Calculated properties

Q: What does HSE06 hybrid DFT give for Cu2Ag (space group Cmcm, no. 63)?
A: The volume per atom is 14 Å3/atom.

Q: What does r2SCAN+rVV10 give for CuC3H6S3I (space group P-1, no. 2)?
A: The mean Bader effective charge Q_B of Cu is 0.42 e, the mean Bader effective charge Q_B of C is -0.34 e, the mean Bader effective charge Q_B of H is 0.08 e, the mean Bader effective charge Q_B of S is 0.19 e and the mean Bader effective charge Q_B of I is -0.44 e.

Q: What does HSE06 hybrid DFT give for K2MnSn3O8 (space group R3m)?
A: The theoretical E_g is 2.2 eV.

Task: estimate the r2SCAN-L result for a neutral Ir monovacancy in IrV3 (space group Fm-3m, no. 225) (32-atom cell, V-rich) (remark: doubtful: it includes the strain energy of another functional's geometry).
Answer: formation enthalpy 2.5 eV

Task: estimate the HSE06 hybrid DFT result for Al2Rb3As3 (space group P21/m, no. 11).
Answer: theoretical E_g 2.1 eV

Q: What does r2SCAN meta-GGA give for AlFeSc (space group Amm2, no. 38)?
A: The elastic stiffness C11 is 205 GPa, the elastic stiffness C12 is 44.3 GPa, the elastic stiffness C13 is 49.9 GPa, the elastic stiffness C22 is 218 GPa, the elastic stiffness C23 is 50.7 GPa and the elastic stiffness C33 is 212 GPa.

Task: estimate the r2SCAN meta-GGA result for GaPSeS3 (space group P1, no. 1).
Answer: E_above_hull 3 meV/atom, cohesion energy 3.41 eV atom⁻¹ and mass density 3.20 g/cc

Q: What does MS-PBEl give for BiLu2O2 (space group I4/mmm, no. 139)?
A: The electronic DOS in a window of about ±0.2 eV centered on the Fermi energy is 0.109 states/eV per atom.

Task: estimate the r2SCAN shifted to the HSE06 gap result for Sc2SrO4 (space group Cmcm, no. 63).
Answer: n_∞ 1.97, high-frequency dielectric constant 3.89, real part of the complex refractive index at 589 nm 2.01, birefringence in the long-wavelength limit 0.022, Δn(589 nm) 0.025 and constringence 39

Task: estimate the DFT-LDA result for Co3FeB4 (space group Pmm2, no. 25).
Answer: volume per atom 7 Å3/atom

Task: estimate the MACE-MPA-0 (machine-learned potential) result for Sc3HfSn2N2 (space group P3m1).
Answer: Hill-averaged shear modulus G_H 71.20 GPa, E_VRH 177.6 GPa, single-crystal elastic constant C11 217.3 GPa, single-crystal elastic constant C12 80.60 GPa, single-crystal elastic constant C13 66.73 GPa and single-crystal elastic constant C33 193.7 GPa

Task: estimate the r2SCAN+rVV10 result for InSrCs2Sb2 (space group Ibam, no. 72).
Answer: Fermi-level density of states 0.28 per eV per atom

Q: What does r2SCAN meta-GGA give for Ba2GeSe2S2 (space group P21/m, no. 11) (remark: doubtful)?
A: The reciprocal of the direction-averaged inverse hole effective mass is 0.474 mₑ.

Task: estimate the RPA, on RPBE's structures result for the (0001) facet of GaV4GeC2 (space group P-6m2, no. 187) (sites: 1).
Answer: RPA adsorption energy of N -2.15 eV

Q: What does r2SCAN+U give for MnBiBa2O6 (space group Fm-3m, no. 225)?
A: The nearest-neighbour Mn–O distance is 1.97 Å, the nearest-neighbour Bi–O distance is 2.15 Å and the nearest-neighbour Ba–O distance is 2.92 Å.

Q: What does r2SCAN meta-GGA give for Cr2AlY2F15 (space group Pba2, no. 32)?
A: The mass density is 3.13 g/cc, the signed distance to the hull of all other phases (positive above) is 56 meV/atom and the cohesion energy is 5.35 eV atom⁻¹.

Q: What does r2SCAN meta-GGA give for β-HgCu2I4 (remark: signs depend on the cell's orientation)?
A: The d14 coefficient for second-harmonic generation is -79.2 pm/V.

Task: estimate the r2SCAN meta-GGA result for the 119Sn Mössbauer spectrum of SnIn2Ba8 (space group C2/m, no. 12).
Answer: Sn isomer shift relative to CaSnO3 or SnO2 2.01 mm/s, quadrupole splitting ΔE_Q of Sn 0.71 mm/s, zz component of the Sn electric-field-gradient tensor in its principal axis system -8.01 ×10²¹ V/m² and η_Q(Sn) 0.67

Q: What does r2SCAN meta-GGA give for AuPdYCa (space group Amm2, no. 38)?
A: The Fermi-level density of states is 0.58 per eV per atom.

Task: estimate the r2SCAN meta-GGA result for Al4Mg8La (space group I4/mmm, no. 139).
Answer: ρλ figure of merit along the worst transport axis 21.5 ×10⁻¹⁶ Ω m²

Q: What does r2SCAN+rVV10 give for La4SbTe7 (space group P-4m2)?
A: The centre of gravity of the occupied Sb 5p states with respect to the Fermi energy is -2.59 eV, the Te 5s electron count per atom (filled states) is 1.7, the centre of gravity of the occupied Te 5s states with respect to the Fermi energy is -11.28 eV, the Te 5p electron count per atom (filled states) is 4.3 and the centre of gravity of the occupied Te 5p states with respect to the Fermi energy is -2.92 eV.

Task: estimate the r2SCAN+rVV10 result for K2TbYSe4 (space group P2/m).
Answer: heat of formation -2.1 eV atom⁻¹

Q: What does r2SCAN+rVV10 give for AlInAs2(112) [zincblende (110)] covered by scandium vanadate (101)?
A: The work of separation is 0.612 J/m2, the shortest interatomic distance across the interface is 1.84 Å and the potential step due to the interface dipole is -1.42 eV.

Task: estimate the rVV10 result for Sr2SBr2 (space group R-3m).
Answer: reciprocal of the direction-averaged inverse hole effective mass 0.802 mₑ, Hill-averaged shear modulus G_H 12.18 GPa, E_VRH 31.13 GPa, single-crystal elastic constant C11 52.11 GPa and single-crystal elastic constant C12 15.32 GPa

Task: estimate the r2SCAN meta-GGA result for Nb2Ru3Sn (space group Cmmm).
Answer: absorption cross section per unit volume of a small sphere in water from 400 to 700 nm 7.4 μm²/μm³ and absorption cross section per unit volume of a small sphere in water from 700 to 1350 nm 3.4 μm²/μm³

Q: What does r2SCAN+rVV10 give for RhSr2N (space group P4/mmm, no. 123)?
A: The volume per atom is 27 Å3/atom.

Task: estimate the r2SCAN meta-GGA result for Ir5MoMg2B2 (space group P4/mbm, no. 127).
Answer: R at λ = 450 nm 51 %, R at λ = 550 nm 49 %, R at λ = 633 nm 49 % and R at λ = 650 nm 50 %

Q: What does HSE06 hybrid DFT give for C8H2Ni2O6 (space group R3m)?
A: The theoretical E_g is 3.8 eV.

Task: estimate the r2SCAN+U result for MoLuO4 (space group C2/c, no. 15).
Answer: √⟨u²⟩ per Cartesian component for Lu at 298 K 0.063 Å, √⟨u²⟩ per Cartesian component for Mo at 298 K 0.058 Å and √⟨u²⟩ per Cartesian component for O at 298 K 0.076 Å

Task: estimate the r2SCAN meta-GGA result for LaMg11Pd (space group C2/m).
Answer: Fermi-level density of states 0.46 per eV per atom

Q: What does r2SCAN meta-GGA give for CaGa2GeO6 (space group C2/c)?
A: The E_above_hull is 91 meV/atom, the cohesion energy is 5.12 eV atom⁻¹ and the mass density is 4.46 g/cc.

Task: estimate the r2SCAN+rVV10 result for C12H6O2S2 (space group P21/c).
Answer: S 3p electron count per atom (filled states) 3.8 and centroid of the occupied S 3p PDOS (E_VBM = 0) -4.46 eV